[PBE+D3(BJ)] Hf2Se3Te (P-3m1): unit cell volume = 302.8 Å³, number of atoms in the cell = 12
[r²SCAN] CaHf15O31 (P1): unit cell volume = 559.8 Å³, number of atoms in the cell = 47
[r²SCAN, at 300 K with vibrations] fluorite cerium(IV) oxide: unit cell volume (Z = 4) = 162.8 Å³, volume per atom = 13.57 Å³
[GGA-PBE] SmOsSi3 (I4mm): conventional cell volume = 177.8 Å³, number of atoms in the cell = 10
[RPBE] Mo1 Tl6 (Fm-3m): conventional cell volume (Z = 4) = 816.9 Å³
[r²SCAN] Cu1 Fe2 Na1 S4 (P1): volume of the conventional unit cell = 175.5 Å³, number of formula units Z = 1
[r²SCAN] Ta3 V1 W1 (C2/m): cell volume = 337.2 Å³, number of formula units Z = 4, volume per atom = 16.86 Å³
[r²SCAN+rVV10] Mg4 S1 Te3 (Cm): volume of the unit cell (16 atoms) = 484.3 Å³
[LAK] thallium metal (Tl) (P63/mmc): unit cell volume (2 atoms) = 71.52 Å³
[MACE-MPA-0 (machine-learned potential)] D022 titanium trialuminide (I4/mmm): unit-cell volume = 124.6 Å³, number of formula units Z = 2
[r²SCAN] Ba1 Hf2 O7 Sr2 (I4/mmm): conventional cell volume = 360.0 Å³, number of formula units Z = 2
[r²SCAN] Cd2 S3 Se2 Zn3 (R3m): volume of the unit cell (hexagonal axes) = 691.8 Å³, number of formula units Z = 3